Computed values

r2SCAN meta-GGA run on 4H-SiC (P63mc), N_C-P_Si pair finished: E(d = 3.61 Å) − E(nearest pair) for q = +2 (lowest found) = -0.73 eV
r2SCAN meta-GGA run on rutile (TiO2), F_O-F_O pair (remark: sensitive to the host's soft mode) finished: E(d = 3.9 Å) − E(nearest pair) for q = +2 (lowest found) = 0.53 eV, E(d = 3.96 Å) − E(nearest pair) for q = +2 (lowest found) = 0.61 eV, E(d = 4.45 Å) − E(nearest pair) for q = +2 (lowest found) = 0.09 eV